Compound, Space group, Method, Amount by which the random phase approximation underestimates the cohesive energy [eV per atom]
CaB2C2, No. 140, derived from diffusion Monte Carlo on cohesion (with LDA's fixed nodes) and from the RPA on formation and cohesion (on r²SCAN's orbitals), 0.43
C4P2F12, No. 2, derived from diffusion Monte Carlo on cohesion (with LDA's fixed nodes) and from the RPA on formation and cohesion (on r²SCAN's orbitals), 0.32